We ran DFT (r2SCAN) on Pb2Cu2La2CaAs4 (P-3m1) and found that its shear modulus is 23 GPa and its Young's modulus is 59 GPa.
We ran r²SCAN+rVV10 on bilayer AlOCl and found that its work of separation is 0.231 J/m², its shear stiffness is 18.7 GPa/nm and its gap between the layers' outermost nuclei is 2.81 Å.
When KSc(C2O4)2·2H2O (P6222) is calculated with hybrid DFT (HSE06), the calculated band gap is 5.14 eV.
When a neutral Pd vacancy in Ba4PdSeI2 (P2/m) (32-atom cell, from the pure elements) is calculated with PET-OMat-S (machine-learned potential), the formation energy is 1.53 eV.
We ran r²SCAN+rVV10 on Ibam V6Si5(010) on P63/mmc Ti(10-10) and found that its work of separation is 4.78 J/m², its shortest distance across is 2.46 Å and its contact potential is 0.868 eV.
We ran r²SCAN+SOC on C6H8Li2O10S2 (P-1) and found that its r2SCAN gap with the coupling is 4.24 eV.
When delta′-Al3Li (Pm-3m) is calculated with DFT (r2SCAN), the magnetic moment is 0.00 μB per atom.
We ran DFT (r2SCAN) on a random mixed crystal of AgAl0.5In0.5O2 (R-3m) and found that its volume is 12.8 Å³ per atom.
When VPu2Tl3S6 (C2/m) is calculated with DFT (r2SCAN), the spin polarisation of current is 100 %.
We ran MACE-MPA-0 (machine-learned potential) on Fe2WV2 (R-3m) (remark: without LO-TO splitting) and found that its highest zone-center phonon is 224 cm⁻¹.
We ran r²SCAN+D3 on BiNaCs2Cl6 (Fm-3m) and found that its formation energy is -1.93 eV per atom.
When SnGe3SSe3 (R3m) is calculated with MS0, the formation energy is -0.18 eV per atom.
We ran DFT (r2SCAN) on A15 SnTa3 and found that its mean phonon frequency (Ta) is 116 cm-1 and its mean phonon frequency (Sn) is 159 cm-1.
We ran DFT (r2SCAN) on PdNi6Fe (P-6m2) and found that its states at the Fermi level is 1.26 per eV per atom.
We ran r²SCAN+rVV10 on P-3m1 Ta2C(10-10) on Fm-3m CaO(100) and found that its shortest distance across is 2.14 Å and its interface dipole is 3.22 eV.
When Zr3Co6Ga2 (Im-3m) is calculated with DFT (r2SCAN), the plasma frequency is 2.03 eV, the rms Fermi velocity is 1.59 ×10⁵ m/s, the resistivity times mean free path is 25.0 ×10⁻¹⁶ Ω m² and the spin polarisation of current is 77 %.
When SnNiSb (Pmn21) is calculated with DFT (LDA), the density of states within about 0.2 eV of the Fermi level is 0.341 states/eV per atom.
We ran DFT (r2SCAN) on La2B4O9 (P-1) and found that its electron mass (at 4° from b) is 10 m_e and its electron mass (at 19° from a) is 39 m_e.
When AuCuBa2 (Pmc21) is calculated with DFT (r2SCAN), the resistivity times mean free path along worst axis is 35.3 ×10⁻¹⁶ Ω m².
When CoMnSrP2 (I-4m2) is calculated with hybrid DFT (HSE06), the calculated gap of one spin is 1.07 eV.
We ran r²SCAN+rVV10 on CaRbCl3 (I4/mcm) and found that its electron effective mass is 0.43 electron masses.
We ran DFT (r2SCAN) on Ir2Hf2La (I4/mmm) and found that its volume is 22.4 Å³ per atom.
When SrPd2P2 (P4/mmm) is calculated with DFT (r2SCAN), the reflectance (450 nm) is 34 %, the reflectance (550 nm) is 42 %, the reflectance (633 nm) is 42 % and the reflectance (650 nm) is 44 %.
When Zn2IrCa3 (Pnma) is calculated with DFT (r2SCAN), the nearest neighbours (Ir–Zn) is 2.51 Å and the nearest neighbours (Ca–Ir) is 2.95 Å.
We ran DFT (r2SCAN) on a (001)-oriented surface of Al13Ti5Hf2 (P4/mmm) and found that its surface energy is 1.61 J/m².
We ran r²SCAN with HSE06 band edges on an interstitial H atom in Nb2Li8O9 (P-1) (in the growth that favours it most) and found that its formation energy with Fermi level at valence band top (charge +1) is -1.99 eV and its formation energy with Fermi level at valence band top (charge -1) is 4.79 eV.
We ran DFT (PBEsol) on Fe4GdBaO7 (I-4) and found that its magnetic moment is 1.85 μB per atom.
We ran DFT (r2SCAN) on Cu2Am (P6/mmm) and found that its magnetic moment is 0.00 μB per atom.
When Al4CuIr3 (P4/mmm) is calculated with PET-OMAD-S (machine-learned potential), the elastic constant C44 is 118.4 GPa, the Poisson's ratio (Hill average) is 0.316, the longitudinal speed of sound in a polycrystal is 5.157 km/s, the transverse speed of sound in a polycrystal is 2.674 km/s and the elastic Debye temperature is 376.2 K.
When a (100)-oriented surface of C3H4KN7O (P21) (top layer a half layer of N, then N, K, a half layer of N and N, from the bulk band edges) is calculated with r²SCAN+rVV10, the surface ionization energy is 6.02 eV.
We ran r²SCAN+rVV10 with HSE06 band edges on R-3c Zr3O(0001) on Fm-3m MgO(100) (remark: this method failed a lab check: a barrier's change between two metals on one substrate) and found that its electron barrier is 2.09 eV and its hole barrier is 4.60 eV.
We ran DFT (r2SCAN) on CrTaHf (Imma) and found that its nearest neighbours (Cr–Cr) is 2.62 Å, its nearest neighbours (Ta–Cr) is 2.65 Å and its nearest neighbours (Hf–Cr) is 3.06 Å.